DFT results

Calculations on Ag2SnSeS2 in Cmc21 with r2SCAN+rVV10 yield a magnetic moment of 0.00 μB/formula unit.
Calculations on CsTa3SnSb2 in C2/m with r2SCAN+rVV10 yield a total magnetic moment of 0.00 μB per formula unit.
Calculations on MnFePt6 in P4/mmm with DFT-PBEsol yield a magnetic moment of 8.91 μB/formula unit.
Calculations on BiFeO3 in Cc with DFT-r2SCAN yield a total magnetic moment per formula unit of 0.00 μB.
Calculations on Sb2TeSe2 in Pm with rev-vdW-DF2 yield a total magnetic moment of 0.00 μB/formula unit.
Calculations on Rb3Mn2PdCl9 in P-3m1 with r2SCAN+U+rVV10 yield a total spin moment of 0.00 μB/formula unit.
With HISS, we obtain for KY2MnO5 in Immm (remark: other calculations of this phase find no net moment) a magnetic moment of 4.00 μB/formula unit.
With DFT-r2SCAN, we obtain for ReMn2GeC in Cmcm a magnetic moment of 0.00 μB/formula unit.
Calculations on Ba4Fe4O9 in P2/m with r2SCAN+U yield a total spin moment of 0.00 μB per formula unit.
With DFT-r2SCAN, we obtain for WRhCoCu in F-43m (remark: another spin order may be lower) a total magnetic moment of 1.17 μB per formula unit.
With DFT-r2SCAN, we obtain for Ba2Pt3SnO12 in Cm a net magnetic moment of 4.00 μB/formula unit.
With r2SCAN+U, we obtain for V7O9 in R3c a net magnetic moment of 0.00 μB/formula unit.
Calculations on NpBi2 in Cmmm with DFT-r2SCAN yield a net magnetic moment of 0.00 μB per formula unit.
Calculations on CrCu3Te4 in P-43m with DFT (LDA) (remark: other calculations of this phase find no net moment) yield a magnetic moment per formula unit of 1.02 μB.
With DFT-PBEsol, we obtain for Pd2MnGa in Fm-3m (remark: another spin order may be lower) a net magnetic moment of 4.02 μB per formula unit.
With r2SCAN+rVV10, we obtain for Ba6Bi3O2 in I4/mmm a net moment of 0.00 μB/formula unit.